DFT results

With rVV10, we obtain for monoclinic I6 In1 Y1 (C2) a unit cell volume of 656.9 Å³ and a number of formula units Z of 2.
Calculations on Rb3In3SnO8 (R-3m) with DFT (r2SCAN) yield a unit cell volume (hexagonal axes) of 731.7 Å³ and a number of atoms in the cell of 45.